1. CdKSb (P4/nmm), cadmium self-interstitial (Cd_i): r2SCAN+rVV10 with HSE06 band edges (remark: further charges may be stable) zero phonon line (hole capture at charge 0) 0.22 eV, relaxation energy (hole capture at charge 0) 0.12 eV
2. TiZr3N4 (Pm-3m): r²SCAN daylight through a 10 nm film 71 %, mean interband ε2 from 800 to 2500 nm 12
3. Mn2CoBiO6 (P2_1/c): r2SCAN+U+rVV10 volume 10.9 Å³/atom
4. Hf2ON2 (P1), O vacancy, site 1a at 0.56 0.03 0.78, in the growth that favours it most: r2SCAN with HSE06 band edges (remark: further charges may be stable) formation energy with Fermi level at valence band top (charge +2) -1.60 eV, formation energy with Fermi level at valence band top (charge +1) 0.03 eV, formation energy with Fermi level at valence band top (charge 0) 2.15 eV
5. Ti2Hf2N3 (C2/m), (001)-oriented surface, 10.1 Å film: r2SCAN+rVV10+SOC density of states within about 0.2 eV of the Fermi level 0.479 states/eV per atom
6. α-cristobalite SiO2 (P41212): r2SCAN+rVV10 formation energy -3.04 eV/atom [experiment: formation enthalpy = -909.5 kJ/mol (α-cristobalite, 298 K)]
7. Ru4RhSr10O20 (I4/m): r²SCAN formation energy -2.34 eV/atom
8. PtNiNd2O6 (P2_1/c): r²SCAN volume 12.1 Å³/atom
9. Al2Nb5C3 (R-3m): r²SCAN superconducting gap 0.027 meV, London penetration depth 69 nm, coherence length 2500 nm, Sommerfeld coefficient with phonon enhancement 9.4 mJ/(K² mol of formula units), states of both spins at Fermi level 0.29 per eV per atom, plasma energy 3.3 eV
10. C2H8CdI2N4O2 (P2_1/c): rVV10 (remark: doubtful) hole mass (harmonic mean over directions) 2.119 m_e
11. BaMn3S4 (Pnma): r²SCAN computed least direct gap 1.93 eV
12. Bi2La6Sb3Se (C2/m): r2SCAN+rVV10 states at the Fermi level per eV per atom of its element (La 5d) 0.34, states at the Fermi level per eV per atom of its element (La 4f) 0.047, states at the Fermi level per eV per atom of its element (Bi 6s) 0.001, states at the Fermi level per eV per atom of its element (Bi 6p) 0.070, states at the Fermi level per eV per atom of its element (Sb 5s) 0.001, states at the Fermi level per eV per atom of its element (Sb 5p) 0.058